DFT results

compound, symmetry, method, result
HfNbTe₄, "P3̄m1, #164", r2SCAN+rVV10, bulk modulus 27.9 GPa
Sc₆RuGa₅, "Cmmm, #65", r²SCAN, "plasma energy 2.23 eV; vF,rms 3.15 ×10⁵ m/s; λ × ρ0 33.8 ×10⁻¹⁶ Ω m²; lowest free-carrier plasma energy 2.00 eV; max. plasma freq. 2.41 eV; resistivity scaling figure of merit ρλ for the best axis 29.5 ×10⁻¹⁶ Ω m²"